DFT results

formula	space group	system	theory	remark	result
CsNaMg2Bi2	P4mm	-	r2SCAN+rVV10	-	mh (∥ ab) 0.34 m_0; effective mass of holes in the c direction 4.2 m_0
MgCdTe2	Pmc2_1	Cd vacancy defect, in the growth environment that most promotes this defect	r2SCAN+rVV10 with HSE06 band edges	further charges may be stable	defect formation energy E^f for a mid-gap Fermi level 1.39 eV
SiGe	R-3m	-	HISS	-	theoretical minimum vertical band gap 1.513 eV
a-Si45B37N18 (2.664 g/cc)	-	-	r2SCAN+rVV10	a learned potential made the glass	tensile modulus 204.301 GPa; mean number of nearest neighbours 4.327; average bond length 1.942 Å; formation energy E_f -0.082 eV per atom; hydrostatic pressure P 2.473 GPa
CaEu3N2H2	Cm	-	r²SCAN	-	saturation magnetization 1.80 T; DOS spin polarization at EF 100 %
La3PN5	P3m1	-	HSE	-	theoretical energy band gap 1.90 eV
pyrite-type PtBi2	Pa-3	dilute limit of Si doping	r2SCAN+rVV10	it replaces Bi; with a chemical potential of -0.26 eV for the replaced atom	heat of solution ΔH_sol from the pure element 0.13 eV
RbLiRhF6	P312	-	r²SCAN	-	Rh atomic magnetic moment μ(Rh) 0.60 Bohr magnetons; F atomic magnetic moment μ(F) 0.04 Bohr magnetons
TiBiSe2	P-6m2	-	GGA-PBEsol	without LO-TO splitting	ω_max(Γ) 346 cm⁻¹
21R-SiC	R3m	Ni at the Si position, Wyck. 3a, frac. coords. 0 0 0.24	HSE	-	charge-state transition level (0/+) referenced to the VBM 0.46 eV; charge-state transition level (0/+) under the CBM 2.28 eV; charge-state transition level (−/0) referenced to the VBM 1.15 eV; charge-state transition level (−/0) under the CBM 1.59 eV; charge-state transition level (2−/−) referenced to the VBM 2.41 eV; charge-state transition level (2−/−) under the CBM 0.33 eV
Sr3Se2Te	P-3m1	-	GGA-PBEsol	-	atomic volume 31.9 Å³ per atom
Fe4Co4PtNi	Amm2	-	PBEsol+DMFT	-	largest long-lived d-shell local moment in the paramagnetic state 2.079 Bohr magnetons; largest unscreened (instantaneous) d-shell local moment 2.511 Bohr magnetons